Computed values

DFT (LDA) run on tetragonal Ti2AgLaO6 [P4/mmm] finished: unit cell volume (Z = 1) = 113.0 Å³, volume per atom = 11.30 Å³